{"formula": "Al8Cu4Th", "sg": "No. 139", "xc": "DFT (r2SCAN)", "unit-cell volume [Å³]": 401.2, "number of formula units Z": 2}
{"formula": "Sr2Cr2OSe2F2", "sg": "I4/mmm", "xc": "DFT (r2SCAN)", "unit-cell volume (Z = 2) [Å³]": 315.0}